When Ca₂Mo₃O₈ (space group P6₃mc) is calculated with r2SCAN+U and HSE06, the maximum longitudinal piezoelectric stress coefficient is 0.33 C/m2, the largest longitudinal piezoelectric charge coefficient is 5.3 pC/N, the maximum piezoelectric strain constant in shear is 7.8 pC/N, the magnitude of the hydrostatic piezoelectric coefficient dh is 1.7 pC/N, the maximum g33 over all directions is 75.5 mV m/N and the max. coupling kt² is 1.3 %. When Si₃As₄ (space group P-43m) is calculated with r²SCAN, the maximum longitudinal piezoelectric stress coefficient is 0.27 C/m2, the largest longitudinal piezoelectric charge coefficient is 2.3 pC/N, the maximum piezoelectric strain constant in shear is 4.1 pC/N, the magnitude of the hydrostatic piezoelectric coefficient dh is 0.0 pC/N, the maximum g33 over all directions is 18.2 mV m/N and the max. coupling kt² is 0.4 %. We ran r²SCAN on Cu₂MgSiSe₂S₂ (space group C2) and found that its maximum longitudinal piezoelectric stress coefficient is 0.21 C/m2, its largest longitudinal piezoelectric charge coefficient is 2.6 pC/N, its maximum piezoelectric strain constant in shear is 5.9 pC/N, its magnitude of the hydrostatic piezoelectric coefficient dh is 0.1 pC/N, its maximum g33 over all directions is 33.8 mV m/N and its max. coupling kt² is 0.4 %. We ran r²SCAN on SrMgH₄ (space group Cmc2₁) and found that its maximum longitudinal piezoelectric stress coefficient is 0.74 C/m2, its largest longitudinal piezoelectric charge coefficient is 19.3 pC/N, its maximum piezoelectric strain constant in shear is 22.0 pC/N, its magnitude of the hydrostatic piezoelectric coefficient dh is 6.8 pC/N, its maximum g33 over all directions is 178 mV m/N and its max. coupling kt² is 8.8 %.